Computed values

Zr3TiN4 (R-3m) was studied in DFT (r2SCAN), where its unit cell volume (hexagonal axes) equals 274.3 Å³ and its number of formula units Z equals 3.

Al₃PAs₂ (P3m1) was studied in DFT-PBE, where its unit cell volume equals 135.7 Å³, its number of atoms in the cell equals 6 and its volume per atom equals 22.62 Å³.

Within PET-MAD-S 1.6 (machine-learned potential), zinc blende ZnS is found to have a unit cell volume of 156.6 Å³ and a number of atoms in the cell of 8.

Ti₃Re₃BeSi₂ (P-62m) was studied in DFT-PBE, where its unit cell volume (Z = 1) equals 125.4 Å³.

Within SevenNet-0+D3(BJ) (machine-learned potential), BiSb3Te6 (Cm) is found to have a unit cell volume (20 atoms) of 638.0 Å³.

PtIn₅ (I4/mcm) was studied in DFT (r2SCAN), where its unit cell volume equals 555.0 Å³, its number of atoms in the cell equals 24 and its volume per atom equals 23.13 Å³.

Within DFT (r2SCAN), RbCu2VS4 (Ama2) is found to have a unit cell volume (32 atoms) of 734.4 Å³.

Within DFT (r2SCAN), Th₃Ru₂Al₄ (P-62m) is found to have a unit cell volume (Z = 1) of 190.1 Å³.

Within rev-vdW-DF2, C14 ScMn₂ is found to have a unit cell volume of 163.7 Å³, a number of atoms in the cell of 12 and a volume per atom of 13.64 Å³.

Mo₃W₂Al (P4/mmm) was studied in BEEF-vdW, where its unit cell volume equals 95.16 Å³ and its number of formula units Z equals 1.

Mg₂FeRh₅B₂ (P4/mbm) was studied in DFT (r2SCAN), where its unit cell volume (20 atoms) equals 252.8 Å³ and its volume per atom equals 12.64 Å³.

anticotunnite Cs₂Se was studied in r2SCAN+rVV10, where its unit cell volume (Z = 4) equals 512.9 Å³.

Within DFT-PBEsol, Zr₃Au₂Cd (P4/mmm) is found to have a unit cell volume (Z = 1) of 116.4 Å³ and a volume per atom of 19.41 Å³.

Within DFT (r2SCAN), Sc₂Si (I4/mcm) is found to have a unit cell volume (12 atoms) of 244.9 Å³.

FrTl2NbSeS3 (Cm) was studied in DFT (r2SCAN), where its unit cell volume equals 543.7 Å³ and its number of atoms in the cell equals 16.

Within r2SCAN+D3(BJ)-ATM, V₄Si₂CN (P-3m1) is found to have a unit cell volume of 88.04 Å³, a number of formula units Z of 1 and a volume per atom of 11.00 Å³.

SiSn (P-4m2) was studied in DFT (r2SCAN), where its unit cell volume equals 215.9 Å³ and its number of atoms in the cell equals 8.

Within DFT (r2SCAN), Li5TiN3 (Imm2) is found to have a unit cell volume (18 atoms) of 169.2 Å³.

Bi₃OTe₃ (P6₃/m) was studied in r2SCAN+rVV10, where its unit cell volume (14 atoms) equals 453.7 Å³ and its volume per atom equals 32.41 Å³.

Within r2SCAN+U, Li₂NiHfO₄ (P2/c) is found to have a unit cell volume (16 atoms) of 154.6 Å³.

Within r2SCAN+U, NaLiV₂Cl₆ (R3) is found to have a unit cell volume (hexagonal axes) of 639.6 Å³ and a number of formula units Z of 3.

ZrWCSi (R3m) was studied in SOGGA11, where its unit cell volume (hexagonal axes) equals 178.3 Å³ and its number of atoms in the cell equals 12.

FeAl (Cmcm) was studied in DFT-PBEsol, where its unit cell volume (Z = 4) equals 98.89 Å³ and its volume per atom equals 12.36 Å³.

Within DFT-PBEsol, AlGaSSe₂ (Imm2) is found to have a unit cell volume of 542.0 Å³ and a number of formula units Z of 4.